Mg2Al2Se5 (space group #164), self-localized electron by r²SCAN+rVV10 (remark: no self-trapped carrier was found) => trapping energy 0.00 eV
CaSnF6 (space group Fm-3m), self-trapped hole by r2SCAN => trapping energy 1.73 eV, level above valence band 4.13 eV, distortion energy 2.40 eV, hopping barrier 0.46 eV